DFT results

According to DFT (PBEsol), cobalt sulfarsenide (CoAsS) [Pmn2<sub>1</sub>] has a cell volume of 85.64 Å³, a number of atoms in the cell of 6 and a volume per atom of 14.27 Å³.
At the Stillinger-Weber (force field) level, zincblende mercury selenide [F-43m] shows a volume of the conventional unit cell (8 atoms) of 225.2 Å³.
According to DFT (r2SCAN), Ni<sub>3</sub>Ti<sub>2</sub>ZrSi<sub>3</sub> [P3m1] has a unit cell volume (Z = 1) of 133.8 Å³.
At the DFT (r2SCAN) level, Zr<sub>12</sub>LuC<sub>8</sub>O<sub>8</sub> [R-3m] shows a conventional cell volume (hexagonal axes, 87 atoms) of 1205 Å³.
According to rMS-RPBEl, Au<sub>7</sub>PdCu [P312] has a cell volume of 146.9 Å³ and a number of atoms in the cell of 9.
According to PET-OMat-S (machine-learned potential), VTiBa<sub>2</sub>S<sub>6</sub> [P-3m1] has a cell volume V of 227.3 Å³ and a number of formula units Z of 1.
According to DFT (PBEsol), WRuCo<sub>4</sub>Si<sub>4</sub> [Cmmm] has a unit cell volume of 241.7 Å³ and a number of atoms in the cell of 20.
At the DFT (r2SCAN) level, CrAl<sub>3</sub>O<sub>6</sub> [R3] shows a cell volume V (hexagonal axes, 30 atoms) of 264.3 Å³.
According to PET-MAD-S 1.6 (machine-learned potential), BiNaFr<sub>2</sub>H<sub>2</sub>F<sub>4</sub> [I4/mmm] has a unit cell volume (Z = 2) of 404.8 Å³.
According to DFT (PBEsol), Rh<sub>2</sub>SrGeP [I4mm] has a unit cell volume of 176.0 Å³ and a number of atoms in the cell of 10.
At the MACE-MPA-0 (machine-learned potential) level, AlCrTaC [P6<sub>3</sub>mc] shows a cell volume (Z = 2) of 103.7 Å³.
At the WC level, AlRb<sub>2</sub>F<sub>6</sub> [P-3m1] shows a volume of the conventional unit cell of 136.3 Å³ and a number of atoms in the cell of 9.
According to r²SCAN+U, Ra<sub>2</sub>CuMnP<sub>4</sub>O<sub>14</sub> [P1] has a volume of the unit cell of 302.7 Å³, a number of atoms in the cell of 22 and a volume per atom of 13.76 Å³.
According to MACE-MPA-0 (machine-learned potential), HfZrTi2Se8 [P422] has a unit cell volume of 276.7 Å³ and a number of formula units Z of 1.
According to PET-OMat-S (machine-learned potential), In3GaBN5 [R3m] has a volume of the unit cell (hexagonal axes) of 395.9 Å³ and a number of atoms in the cell of 30.
According to vdW-DF-C09, calcium orthovanadate (Ca<sub>3</sub>V<sub>2</sub>O<sub>8</sub>) [C2/m] has a unit cell volume (26 atoms) of 328.3 Å³.
At the DFT (r2SCAN) level, PbSr<sub>3</sub>I<sub>8</sub> [P-1] shows a unit cell volume (Z = 2) of 1015 Å³.
According to DFT-LDA, full-Heusler SnNi<sub>2</sub>Lu has a cell volume V (16 atoms) of 241.9 Å³ and a volume per atom of 15.12 Å³.
According to optB88-vdW, Ag<sub>2</sub>AuRu [Pmm2] has a volume of the conventional unit cell (4 atoms) of 67.07 Å³.
According to BEEF-vdW, BiSn<sub>4</sub>Ga<sub>2</sub>As [I-4] has a volume of the conventional unit cell of 540.5 Å³ and a number of atoms in the cell of 16.
According to r²SCAN+rVV10, Tl3AcSc2Te6 [C2/m] has a cell volume (24 atoms) of 814.6 Å³ and a volume per atom of 33.94 Å³.
According to DFT (r2SCAN), Cu2CdMnS4 [I-42m] has a volume of the unit cell (Z = 2) of 316.0 Å³ and a volume per atom of 19.75 Å³.
At the PET-MAD-S 1.6 (machine-learned potential) level, calcium metavanadate (CaV<sub>2</sub>O<sub>6</sub>) [C2/m] shows a unit-cell volume of 276.5 Å³, a number of formula units Z of 2 and a volume per atom of 15.36 Å³.
At the TM level, VCo3 [Pm-3m] shows a volume of the unit cell of 42.16 Å³ and a number of formula units Z of 1.
According to SevenNet-0 (machine-learned potential), YbNi2Ge2 [I4/mmm] has a unit-cell volume (10 atoms) of 162.4 Å³ and a volume per atom of 16.24 Å³.
At the DFT (PBE) level, PdB3P3 [Amm2] shows a cell volume V (Z = 2) of 228.9 Å³.
At the DFT (r2SCAN) level, Os2TiZnBa4O12 [P4/mmm, No. 123] shows a volume of the conventional unit cell (Z = 1) of 261.0 Å³.
At the DFT (PBE) level, NiCo<sub>2</sub>Ta<sub>3</sub>B [Fd-3m] shows a volume of the conventional unit cell of 1485 Å³ and a number of atoms in the cell of 112.
At the Stillinger-Weber (force field) level, Zn<sub>2</sub>Cd<sub>3</sub>S<sub>3</sub>Se<sub>2</sub> [R3m] shows a volume of the unit cell (hexagonal axes) of 717.9 Å³ and a number of atoms in the cell of 30.
According to DFT-LDA, SnSi<sub>3</sub> [Cmcm] has a cell volume V of 359.3 Å³, a number of atoms in the cell of 16 and a volume per atom of 22.45 Å³.
At the PET-OMAD-S (machine-learned potential) level, chalcopyrite zinc tin arsenide shows a unit-cell volume of 401.1 Å³ and a number of formula units Z of 4.
At the optB86b-vdW level, GaW<sub>2</sub>C [R3m] shows a unit-cell volume (hexagonal axes, 12 atoms) of 157.7 Å³ and a volume per atom of 13.14 Å³.